Calculated properties

| compound | space group | functional | result |
|---|---|---|---|
| Hf3Ru4Zn | R-3m, no. 166 | HSE | unit-cell volume (hexagonal axes) 382.5 Å³; number of formula units Z 3; volume per atom 15.94 Å³ |
| CsGaO2 | Cmce | r²SCAN | volume of the conventional unit cell (Z = 8) 616.6 Å³; volume per atom 19.27 Å³ |
| aluminium telluride | I41md, no. 109 | WC | unit cell volume (Z = 4) 692.0 Å³ |
| Mg16Sn15SiAs16P16 | C2 | HSEsol | conventional cell volume (128 atoms) 3254 Å³ |